Calculated properties

SrIn2Sn2 in C2/m / DFT-r2SCAN / density: 6.28 g/cm³ / energy above competing phases: 107 meV/atom / cohesive energy: 2.90 eV/atom / states at Fermi level: 0.43 per eV per atom
MgNa₂S₄Si in Pc, monoclinic / DFT-PBEsol / density: 2.00 g/cm³
Co₂NbPt in P4/mmm, tetragonal / r²SCAN+rVV10 / density: 12.91 g/cm³ / energy above competing phases: 70 meV/atom / cohesive energy: 6.01 eV/atom / states at Fermi level: 0.28 per eV per atom
Pa₃Sb₅U in P6₃/mcm, hexagonal / DFT-PBE / density: 10.74 g/cm³ / energy above competing phases: -6 meV/atom / cohesive energy: 4.99 eV/atom / states at Fermi level: 1.97 per eV per atom